Computed values

Calculations on MgZn2S3 [Cmc21] with r2SCAN+rVV10 yield an electron effective mass in the lightest direction of 0.22 m_e, an electron effective mass in the heaviest direction of 0.25 m_e, an energy separation to the next conduction band at the CBM of 0.93 eV, a minimum energy separation to the next conduction band for states near the CBM of 0.84 eV, a magnitude of the exchange splitting of the conduction band edge of 0.00 eV and an effective hole mass mh* along the direction of smallest mass of 1.36 m_e.